DFT results

## AgFeMo2O8 [No. 13]
derived from Berry phases for the Born charges (r2SCAN+U) results
largest principal component of the Born dynamical charge on molybdenum: 7.70 e